Within r2SCAN+rVV10, Fm-3m Al(111) on I41md TaP(001) is found to have a smallest cross-interface atomic separation of 2.65 angstrom and a ΔΦ (Al relative to TaP) of -0.550 eV.
trigonal NbVInC in P-3m1 was studied in r2SCAN, where its V/N equals 14.7 A^3/atom.
tetragonal Cs2SnBr5Cl in I4mm was studied in r2SCAN+rVV10, where its nearest-neighbour bond length d(Sn–Cl) equals 2.47 angstrom, its nearest-neighbour bond length d(Sn–Br) equals 2.62 angstrom and its nearest-neighbour bond length d(Cs–Br) equals 3.78 angstrom.
monolayer GaSe on ZrN(100) was studied in r2SCAN+rVV10 (remark: the sheet didn't stay whole), where its work of separation without relaxation equals 1.22 J m-2, its vertical distance between the monolayer and the surface equals 2.89 angstrom, its contact work function equals 2.20 eV and its vacuum level (VL) shift due to the added sheet equals 1.66 eV.
Within PBEsol, trigonal Fe5Sn in P-3m1 is found to have a largest site-resolved magnetic moment of 2.44 μB, a magnetization of 1.74 T, an absolute DOS spin polarization at EF of 22 % and an energy by which FM order is favored over the best competing order of 49 meV per magnetic atom.
cubic LiYCu4 in F-43m was studied in HSE06, where its lowest optical phonon frequency at Γ (imaginary shown as negative) equals 116.0 cm^-1.
trigonal CsSrSmCl6 in P-31c was studied in r2SCAN+rVV10 shifted to the HSE06 gap (remark: 4f levels left out), where its optical absorption edge at 1 μm⁻¹ (direct transitions only) equals 6.82 eV, its computed absorption onset energy minus bandgap equals 0.02 eV, its optical absorption edge at 10 μm⁻¹ (direct transitions only) equals 6.90 eV, its α at 589 nm (direct transitions only) equals 0.00 per μm and its ideal solar cell efficiency for a 0.5 μm thick absorber with direct absorption only equals 0.0 %.
Sr3Si4P6 in P21/m was studied in r2SCAN, where its formation enthalpy equals -0.78 eV/atom.